{"formula": "TaP", "sg": "P-6m2", "expt.": "TaP (I41md): density = 11.143 g/cm³ (X-ray)", "xc": "r²SCAN", "crystallographic density Dx [g cm⁻³]": 11.16, "energy relative to competing phases [meV per atom]": 5, "cohesive energy Ec [eV atom⁻¹]": 6.66, "N(EF) [per eV per atom]": 0.14}
{"formula": "NaGaH4", "sg": "Cmcm", "case": "(010) slab, terminated by 2 H, with NaGa beneath, from the bulk band edges", "xc": "r²SCAN", "surface ionization potential [eV]": 6.9}
{"formula": "TbIrSi3", "sg": "I4mm", "case": "substitutional aluminum impurity at the silicon site (Al_Si) (5-fold site), 1/15 substitution", "xc": "PBEsol", "lattice parameter a [angstrom]": 4.157, "unit cell dimension c [angstrom]": 9.780, "average bond length at the dopant site (5 nearest neighbors) [angstrom]": 2.566, "change in average atomic volume [%]": 0.754}
{"formula": "CdMn5Br12", "sg": "C2/m", "xc": "r2SCAN+U+rVV10", "Curie temp. [K]": 7.3, "T_ord (mean field) [K]": 12, "Weiss temperature [K]": 5.7, "magnon energy bandwidth [meV]": 2.6}
{"formula": "diamond cubic Si", "case": "silicon interstitial next to gold on a lattice site (Si_i–Au_Si)", "xc": "r²SCAN", "binding energy Eb for Au_Si⁻ + Si_i⁰ -> (Au_Si-Si_i)⁻ (> 0 is attractive) [eV]": 2.67}
{"formula": "Ba5Bi2O2", "sg": "C2/m", "xc": "r2SCAN+SOC", "remark": "The undoped crystal's own electrons and holes change the coefficient by 10 μV/K or more up to 10¹⁹ per cm³ at 900 K, and the second set's often at heavier doping and lower temperature too. Those values hang on the gap, and on giving electrons and holes the same relaxation time. r2SCAN usually makes a gap too narrow. HSE06 gives these bands a gap of 1.11 eV", "intrinsic σ/τ at 600 K [×10¹⁸ per Ω m s]": 0.00077, "intrinsic σ/τ at 900 K [×10¹⁸ per Ω m s]": 0.030}
{"formula": "NiAu2Zn", "sg": "Fm-3m", "xc": "r²SCAN", "3d orbital population per Ni atom (occupied states)": 9.0, "DOS-weighted average of E − EF over occupied Ni 3d states [eV]": -1.08, "5d orbital population per Au atom (occupied states)": 9.8, "DOS-weighted average of E − EF over occupied Au 5d states [eV]": -4.92, "3d orbital population per Zn atom (occupied states)": 10, "DOS-weighted average of E − EF over occupied Zn 3d states [eV]": -7.74}
{"formula": "K4IO5", "sg": "I4", "xc": "HSE06", "max abs(m) in O atomic spheres [μB]": 0.17}
{"formula": "ordered Cd0.5Zn0.5Se0.5S0.5", "sg": "R3m", "case": "at T = 300 K", "xc": "r²SCAN", "a-axis lattice thermal conductivity of a single 100 nm grain [W/m·K]": 3.0, "lattice thermal conductivity κL of an individual 100 nm crystallite along the b axis [W/m·K]": 3.0, "lattice thermal conductivity along the c axis within a single 100 nm grain [W/m·K]": 2.5}
{"formula": "FeCo3Sb12", "sg": "R-3", "xc": "r²SCAN", "C15 [GPa]": -0.9}
{"formula": "zinc blende GaN", "xc": "a thermal average over PBEsol's bands (fitted to HSE06's)", "n-type conductivity effective mass from HSE06 bands [m_e]": 0.212}
{"formula": "Sr2NiGa3Ge4", "sg": "P-4m2", "xc": "r²SCAN", "plasma energy [eV]": 4.45, "rms Fermi velocity ⟨v_F²⟩^(1/2) [×10⁵ m/s]": 6.92, "figure of merit ρ0λ [×10⁻¹⁶ Ω m²]": 21.1, "plasma frequency along the direction where it is lowest [eV]": 1.25, "maximum plasma frequency [eV]": 5.38, "product of resistivity and electron mean free path along the most favourable axis [×10⁻¹⁶ Ω m²]": 14.9}